Calculated properties

Q: What does PBE+U give for Gd1 In2 Ir4 Si4 (space group I-42m)?
A: The unit cell volume is 401.5 Å³ and the number of atoms in the cell is 22.

Q: What does r²SCAN give for Cu2MgSnSe4 (space group I-42m)?
A: The conventional cell volume (Z = 2) is 384.2 Å³.